Simulation summary

lithium uranium oxide (Li₄UO₅) [No. 87], missing U atom (v(U))
functional: r2SCAN with HSE06 band edges
unpaired electrons (charge -5): 1
unpaired electrons (charge -6): 0.00

barium magnesium molybdenum oxide (Ba₂MgMoO₆) [No. 225], missing Ba atom (v(Ba))
functional: r2SCAN with HSE06 band edges
remark: further charges may be stable
unpaired electrons (charge +2): 0.00
unpaired electrons (charge -1): 1
unpaired electrons (charge -2): 0.00

erbium hafnium sulfide (Er₂HfS₅) [No. 62], missing Hf atom (v(Hf))
functional: r2SCAN with HSE06 band edges
remark: further charges may be stable
unpaired electrons (charge +2): 0.00
unpaired electrons (charge +1): 1
unpaired electrons (charge 0): 0.00
unpaired electrons (charge -2): 0.00
unpaired electrons (charge -4): 0.00

magnesium zirconium nitride (Mg₄ZrN₄) [No. 2], Li at the Mg position (Li(Mg)), 2i Wyckoff site with reduced coordinates (0.24, 1.0, 0.08)
functional: r2SCAN with HSE06 band edges
remark: further charges may be stable
unpaired electrons (charge 0): 1
unpaired electrons (charge -1): 0.00

barium lanthanum niobium oxide (Ba₂LaNbO₆) [No. 12], Cr at the Nb position (Cr(Nb))
functional: r2SCAN with HSE06 band edges
unpaired electrons (charge +1): 0.00
unpaired electrons (charge 0): 1
unpaired electrons (charge -1): 2
unpaired electrons (charge -2): 3

ordered BaHf₀.₅Ti₀.₅O₃ [No. 99], N at the O position (N(O)), 1b site (0.5, 0.5, 0.96)
functional: r2SCAN with HSE06 band edges
remark: further charges may be stable
unpaired electrons (charge +3): 2
unpaired electrons (charge +2): 1
unpaired electrons (charge 0): 1
unpaired electrons (charge -1): 0.00

silver molybdenum oxide (Ag₆Mo₁₀O₃₃) [No. 2], C at the O position (C(O)), 2i Wyckoff site with reduced coordinates (0.19, 0.18, 0.52)
functional: r2SCAN with HSE06 band edges
unpaired electrons (charge +2): 0.00
unpaired electrons (charge +1): 1
unpaired electrons (charge 0): 0.00
unpaired electrons (charge -2): 0.00

CaMg3GeN4 [Cm], Ca vacancy
functional: r2SCAN with HSE06 band edges
unpaired electrons (charge -1): 1
unpaired electrons (charge -2): 0.00